Simulation summary

glassy Al$_{40}$O$_{60}$, Ni-for-Al substitution, site-averaged, E$_{F}$ at VBM, μ from fcc Ni and fcc Al by r2SCAN (remark: the same calculation in HSE06 failed its lab check; a learned potential made the glass) -> defect formation enthalpy in charge state +1 6.03 eV, defect formation enthalpy in charge state 0 6.10 eV, defect formation enthalpy in charge state -1 7.34 eV, defect formation enthalpy in charge state -2 11.66 eV
glassy Sn$_{33.33}$O$_{66.67}$, F in an interstitial position, arithmetic mean over sites, Fermi level at E$_{V}$, with respect to molecular F$_{2}$ by HSE06 (remark: this method failed its lab check; a learned potential made the glass) -> defect formation enthalpy in charge state 0 -0.64 eV, defect formation enthalpy in charge state -1 0.48 eV
amorphous In2O3, Mn on In's site, mean over sites, Fermi level at the valence band's top, against δ-Mn and tetragonal In by r2SCAN (remark: the same calculation in HSE06 failed its lab check; a learned potential made the glass; only 3 of 6 sites gave a value) -> defect formation enthalpy in charge state -1 1.97 eV
rock-salt CaS, Schottky defect by RPA+ on HSE06's orbitals (remark: not checked against measurements) -> formation energy in the dilute limit (unbound, fully charged defects) 5.83 eV
glassy Al$_{25}$Si$_{12.5}$O$_{62.5}$, Hf-for-Al substitution, site-averaged, E$_{F}$ at VBM, referenced to hcp Hf and fcc Al by r2SCAN (remark: the same calculation in HSE06 failed its lab check; a learned potential made the glass) -> defect formation enthalpy in charge state +1 -2.38 eV, defect formation enthalpy in charge state 0 1.44 eV, defect formation enthalpy in charge state -1 5.11 eV
CsCl, Schottky pair, CsCl-type by r2SCAN (remark: not checked against measurements) -> formation energy in the dilute limit (unbound, fully charged defects) 1.34 eV
amorphous Zr2Al2O7, Pt on Al's site, mean over sites, Fermi level at the valence band's top, against fcc Pt and fcc Al by r2SCAN (remark: the same calculation in HSE06 failed its lab check; a learned potential made the glass) -> defect formation enthalpy in charge state +1 6.59 eV, defect formation enthalpy in charge state 0 8.17 eV, defect formation enthalpy in charge state -1 9.61 eV, defect formation enthalpy in charge state -2 12.87 eV, defect formation enthalpy in charge state -3 15.72 eV
glassy Ti$_{33.33}$O$_{66.67}$, H in an interstitial position, arithmetic mean over sites, Fermi level at E$_{V}$, with respect to molecular H$_{2}$ by r2SCAN (remark: the same calculation in HSE06 failed its lab check; a learned potential made the glass) -> defect formation enthalpy in charge state +1 -2.83 eV, defect formation enthalpy in charge state 0 0.16 eV, defect formation enthalpy in charge state -1 3.21 eV
amorphous La2O3, Ni on La's site, mean over sites, Fermi level at the valence band's top, against fcc Ni and double hcp La by r2SCAN (remark: the same calculation in HSE06 failed its lab check; a learned potential made the glass) -> defect formation enthalpy in charge state +1 6.51 eV, defect formation enthalpy in charge state 0 6.88 eV, defect formation enthalpy in charge state -1 8.09 eV, defect formation enthalpy in charge state -2 10.67 eV